Calculations on Ti2W3Si4 (P21/c) with DFT (r2SCAN) yield an interband ε2 (0.5 eV) of 114, an interband ε2 (0.75 eV) of 71, an interband ε2 (1 eV) of 43, an interband ε2 (1.25 eV) of 32, an interband ε2 (1.5 eV) of 21 and an interband ε2 (2 eV) of 15.
With DFT (r2SCAN), we obtain for Y₂MgAu₄Si₃ (No. 115) an interband ε2 (0.5 eV) of 73, an interband ε2 (0.75 eV) of 42, an interband ε2 (1 eV) of 25, an interband ε2 (1.25 eV) of 19, an interband ε2 (1.5 eV) of 15 and an interband ε2 (2 eV) of 15.